formula	space group	case	method	remark	result
Mg2SnSiP4	I-4	Al on Si's site, in the growth that favours it most	r2SCAN with HSE06 band edges	further charges may be stable	formation energy with Fermi level at valence band top (charge 0) 1.35 eV; formation energy with Fermi level at valence band top (charge -1) 1.73 eV
PtPd$_{14}$Te	Amm2	-	r2SCAN	-	states at Fermi level with spin-orbit coupling 1.39 per eV per atom
SnCa$_{2}$N	Cmcm	-	r2SCAN	-	permittivity at 633 nm (ε1) 7.0; permittivity at 633 nm (ε2) 8.3
Cu$_{2}$Bi$_{5}$K$_{3}$S$_{10}$	Pnnm	-	r2SCAN+rVV10	-	elastic constant (C11) 58.7 GPa; elastic constant (C12) 21.6 GPa; elastic constant (C13) 29.2 GPa; elastic constant (C22) 67.6 GPa; elastic constant (C23) 19.3 GPa; elastic constant (C33) 93.2 GPa
orthorhombic TaLaO$_{4}$	-	Mo$_{\mathrm{La}}$, 1 in 4	HSE06	-	calculated gap between filled and empty levels 2.438 eV; net spin moment of the cell 3 μB
Heusler AlMnPd$_{2}$	Fm$\bar{3}$m	-	r2SCAN	-	strongest Raman line 129 cm-1
Ge$_{5}$S$_{4}$Se	R$\bar{3}$m	-	PET-OMAD-S (machine-learned potential)	-	volume 19.5 Å³ per atom
cubic PtP$_{2}$ (110) on top of cubic GaN (110)	-	-	r2SCAN+rVV10 with HSE06 band edges	-	valence offset (film less substrate) 1.37 eV; conduction offset (film less substrate) 0.13 eV
SmRh3Si2	P6/mmm	-	r2SCAN	-	field gradient Vzz (Rh) 4.02 ×10²¹ V/m²; field gradient's asymmetry (Rh) 0.20; field gradient Vzz (Si) -3.75 ×10²¹ V/m²; field gradient's asymmetry (Si) 0.00
ZrSn2Te6	C2/m	-	r2SCAN+D3(BJ)	doubtful: it relaxed to a cell whose proportions differ from the given one's by over 8%	lowest optical phonon at the zone centre (negative if imaginary) 18.49 cm⁻¹
MnSnO$_{5}$P	P$\bar{1}$	-	r2SCAN+U shifted to the HSE06 gap	-	refractive index at long wavelengths 2.01; electronic permittivity 4.02; refractive index at 589 nm 2.11; birefringence at long wavelengths 0.261; birefringence at 589 nm 0.397; onset of direct absorption at 1 per μm 2.68 eV
ZnGeN$_{2}$	R$\bar{3}$m	-	r2SCAN	-	mean electron effective mass 0.36 electron masses
Mg4Sn	Imma	-	r2SCAN	-	volume 22.6 Å³ per atom
ScSbS	P4/nmm	-	SevenNet-0 (machine-learned potential)	-	lowest optical phonon at the zone centre (negative if imaginary) 42.20 cm⁻¹
RhFe$_{2}$Ba$_{3}$O$_{9}$	P$\bar{3}$m1	-	r2SCAN+U and HSE06	-	strongest infrared line 525 cm-1; strongest infrared line's intensity 3946 km/mol; total infrared intensity 21336 km/mol; highest polar longitudinal frequency 713 cm-1
MgZr3Fe8	R3m	-	r2SCAN	-	largest atomic moment 2.50 μB; magnetisation 0.96 T; size of the spin polarisation at Fermi level 7 %; lead of parallel spins over the best other order 31 meV per magnetic atom
PdRh$_{2}$CoLa$_{6}$	R3	-	r2SCAN	-	colour CIELAB (L*) 77; colour CIELAB (a*) 0.00; colour CIELAB (b*) 1; colour CIELAB (C*) 1
NpUBaS$_{6}$	P$\bar{3}$1c	-	r2SCAN+rVV10	-	energy above hull 120 meV/atom; cohesive energy 5.22 eV/atom; density 5.06 g/cm³; formation energy with spin-orbit coupling -1.724 eV/atom
MgY$_{3}$C	Pm$\bar{3}$m	-	r2SCAN	metallic, and in good metals electrons carry most of the heat	bulk over shear modulus 1.39; longitudinal sound speed 5.83 km/s; transverse sound speed 3.53 km/s; mean sound speed 3.90 km/s; Debye temperature 398 K; minimum lattice thermal conductivity 0.84 W/(m K)
stephanite (Ag$_{5}$SbS$_{4}$)	-	H$_{\mathrm{i}}$, in the growth that favours it most	r2SCAN with HSE06 band edges	-	formation energy with Fermi level at valence band top (charge +1) 0.19 eV; formation energy with Fermi level at valence band top (charge -1) 2.67 eV
Sn$_{4}$RuBa	I4/mcm	-	r2SCAN	-	volume 28.6 Å³ per atom
Os$_{4}$Y$_{3}$Si$_{12}$	Cmce	-	r2SCAN	-	volume 16.1 Å³ per atom
GaFeNb	Imma	-	r2SCAN	-	site moments (Fe) 2.45 μB; site moments (Ga) -0.04 μB
C$_{32}$H$_{20}$Br$_{4}$N$_{6}$NiS$_{4}$	P$\bar{1}$	-	r2SCAN+rVV10	-	mean Bader charge (Ni) 0.52 e; mean Bader charge (C) 0.18 e; mean Bader charge (N) -1.31 e; mean Bader charge (H) 0.11 e; mean Bader charge (S) -0.14 e; mean Bader charge (Br) -0.07 e
SnGe$_{2}$Si	I$\bar{4}$2d	-	HSE06	-	calculated band gap 0.96 eV
BaCaMnTe3	Cmcm	Sb substituting for Te (6-fold site), 1 in 18	PBEsol+DMFT	not the ground state	largest lasting moment of a d shell in the paramagnet 4.777 μB; largest instantaneous moment of a d shell 4.801 μB
InNb$_{2}$C	R3m	-	r2SCAN	-	formation energy -0.52 eV per atom
NiMo	P2$_{1}$/m	-	r2SCAN	-	net magnetic moment 0.00 μB per atom
NaYF4	P4/mmm	-	PET-MAD-S 1.6 (machine-learned potential)	-	volume 13.1 Å³ per atom
RbCs$_{3}$S$_{2}$	P$\bar{4}$m2	-	WC	-	mean electron effective mass 0.60 electron masses
amorphous 57.1TiO$_{2}$–28.6HfO$_{2}$–14.3La$_{2}$O$_{3}$ (mol%)	-	-	r2SCAN+rVV10	a learned potential made the glass	harmonic heat capacity (500 K) 0.481 J/(g K); harmonic heat capacity (600 K) 0.496 J/(g K)
Ga$_{3}$PdCa	I4mm	-	r2SCAN	-	resistivity times mean free path along worst axis 13.4 ×10⁻¹⁶ Ω m²